DFT results

When triclinic C28H26N4NiO10 [P-1] is calculated with r²SCAN+rVV10, the opposite-spin valence band edge below the VBM is 0.53 eV and the absolute difference between majority- and minority-spin CBM energies is 0.01 eV.
We ran r²SCAN+U on rhombohedral Mn2Fe3Sb(PO4)6 [R3] and found that its opposite-spin valence band edge below the VBM is 0.39 eV and its absolute difference between majority- and minority-spin CBM energies is 0.10 eV.
When triclinic AuSb2H4F16 [P-1] is calculated with r²SCAN+rVV10, the opposite-spin valence band edge below the VBM is 0.59 eV and the absolute difference between majority- and minority-spin CBM energies is 1.98 eV.
We ran r²SCAN+rVV10 on rhombohedral Rb3Ce3HfS8 [R-3m] and found that its opposite-spin valence band edge below the VBM is 0.03 eV and its absolute difference between majority- and minority-spin CBM energies is 0.04 eV.
We ran r²SCAN+rVV10 on monoclinic K3CePm2Se6 [C2/m] and found that its opposite-spin valence band edge below the VBM is 1.43 eV and its absolute difference between majority- and minority-spin CBM energies is 0.05 eV.
When monoclinic AgUBr5 [C2/c] is calculated with r²SCAN+rVV10, the opposite-spin valence band edge below the VBM is 0.73 eV and the absolute difference between majority- and minority-spin CBM energies is 0.78 eV.
We ran r²SCAN+U on Co2Ti3V(PO4)6 [P1] and found that its opposite-spin valence band edge below the VBM is 2.38 eV and its absolute difference between majority- and minority-spin CBM energies is 0.19 eV.